{"compound": "rhombohedral WPd₄", "space_group": "R-3m", "method": "OFR2", "density of states within about 0.2 eV of the Fermi energy [states/eV per atom]": 1.137}
{"compound": "monoclinic GdMoO₄F", "space_group": "P2₁/c", "method": "DFT (r2SCAN)", "rms atomic displacement of gadolinium per Cartesian direction at 0 K [Å]": 0.032, "rms atomic displacement of molybdenum per Cartesian direction at 0 K [Å]": 0.035, "rms atomic displacement of oxygen per Cartesian direction at 0 K [Å]": 0.062, "rms atomic displacement of fluorine per Cartesian direction at 0 K [Å]": 0.065}
{"compound": "tetragonal Li₅BeVSiO₈", "space_group": "P-42m", "method": "DFT (r2SCAN)", "bulk modulus B [GPa]": 103}
{"compound": "In2Se3-oct/PbI₂ heterobilayer", "method": "r2SCAN+rVV10", "binding energy between the layers [meV/Å^2]": 10.1, "interlayer separation [Å]": 3.59, "interface dipole barrier [eV]": 0.104}
{"compound": "tetragonal GdFe₂B₂", "space_group": "I4/mmm", "method": "DFT (r2SCAN)", "B 2p electron count per atom (filled states)": 2.6, "boron 2p band centre (filled states only, Fermi level at zero) [eV]": -3.22}
{"compound": "orthorhombic In₂SnO₅", "space_group": "Cmcm", "system": "electron carriers", "method": "HSE06+SOC", "Seebeck coefficient α for a doping density of 1e+18/cm³ at 300 K [μV K⁻¹]": -314, "Seebeck coefficient α for a doping density of 1e+19/cm³ at 300 K [μV K⁻¹]": -136, "Seebeck coefficient α for a doping density of 1e+20/cm³ at 300 K [μV K⁻¹]": -35}
{"compound": "MnIr8", "space_group": "I4/mmm", "method": "DFT (r2SCAN)", "bulk modulus B [GPa]": 331}
{"compound": "tetragonal Mg₂IrGe₂", "space_group": "P4/mbm", "method": "DFT (r2SCAN)", "zz component of the Mg electric-field-gradient tensor in its principal axis system [×10²¹ V/m²]": -0.27, "size of the Mg NMR quadrupolar coupling C_Q [MHz]": 1.32, "highest-frequency Mg NQR line [MHz]": 0.392, "zz component of the Ge electric-field-gradient tensor in its principal axis system [×10²¹ V/m²]": -8.94, "(V_xx − V_yy)/V_zz at the Ge site": 0.70}
{"compound": "SrCuMn2Se4", "space_group": "Cmcm", "method": "DFT (r2SCAN)", "zz component of the Sr electric-field-gradient tensor in its principal axis system [×10²¹ V/m²]": -2.22, "(V_xx − V_yy)/V_zz at the Sr site": 0.83, "size of the Sr NMR quadrupolar coupling C_Q [MHz]": 16.3, "highest-frequency Sr NQR line [MHz]": 2.56, "zz component of the Cu electric-field-gradient tensor in its principal axis system [×10²¹ V/m²]": -2.66, "(V_xx − V_yy)/V_zz at the Cu site": 0.92}
{"compound": "Li4PmTb3Te8", "space_group": "R-3m", "method": "hybrid DFT (HSE06)", "remark": "4f levels left out", "calculated band gap including spin-orbit coupling [eV]": 1.17}
{"compound": "Sr2Ni3RhSb4", "space_group": "P-4m2", "method": "DFT (r2SCAN)", "unscreened plasma frequency [eV]": 3.79, "√⟨v_F²⟩ [×10⁵ m/s]": 4.23, "ρλ [×10⁻¹⁶ Ω m²]": 15.7, "lowest free-carrier plasma energy [eV]": 2.06, "maximum plasma frequency [eV]": 4.40, "resistivity–mean free path product along the best axis [×10⁻¹⁶ Ω m²]": 11.8}
{"compound": "tetragonal CaCu₂O₄", "space_group": "I4₁/a", "system": "N dopant on an O site, in equilibrium with the host's decomposition products", "method": "r2SCAN with HSE06 band edges", "defect formation energy at the valence band maximum (q = +1) [eV]": 3.08, "defect formation energy at the valence band maximum (q = 0) [eV]": 3.96, "defect formation energy at the valence band maximum (q = -1) [eV]": 6.30}
{"compound": "R-3m TlSbTe2(01-12) on R-3m RbHoS2(10-14)", "method": "r2SCAN+rVV10 with HSE06 band edges", "remark": "4f levels left out", "valence band offset (TlSbTe₂ relative to RbHoS₂) [eV]": 1.06}
{"compound": "orthorhombic Sc₆AlGaO₂", "space_group": "Fmmm", "method": "BEEF-vdW", "V/N [Å3/atom]": 17.2}
{"compound": "tetragonal SrMg₃SiN₄", "space_group": "I4₁/a", "system": "Eu dopant on a Sr site, at the defect's most favorable μ limit", "method": "r2SCAN with HSE06 band edges", "defect formation energy E^f for a mid-gap Fermi level [eV]": 0.00}
{"compound": "Tb-AV-22 (K₃TbSi₃O₈(OH)₂)", "method": "DFT (r2SCAN)", "remark": "4f levels left out", "distance to the convex hull [meV per atom]": 0.0, "density ρ [g/cc]": 3.30}